DFT results

Calculations on Cd4Se3S (P-43m) with r2SCAN yield a mass density of 5.34 g/cm3, an energy relative to competing phases of 5 meV/atom and a cohesion energy of 2.62 eV atom⁻¹.

With r2SCAN, we obtain for Ti2V5Ga (Fm-3m) a mass density of 5.88 g/cm3, an energy relative to competing phases of 71 meV/atom, a cohesion energy of 4.55 eV atom⁻¹ and a DOS at the Fermi level of 0.75 per eV per atom.

With r2SCAN, we obtain for Zr6O3N (R-3) a mass density of 7.019 g/cm3, a mean NN distance of 2.250 angstrom, an a of 5.632 angstrom and a c lattice constant of 31.49 angstrom.

Calculations on Ca2Zn7Al (P-4m2, tetragonal) with r2SCAN yield a mass density of 5.03 g/cm3, an energy relative to competing phases of 19 meV/atom, a cohesion energy of 2.08 eV atom⁻¹ and a DOS at the Fermi level of 0.40 per eV per atom.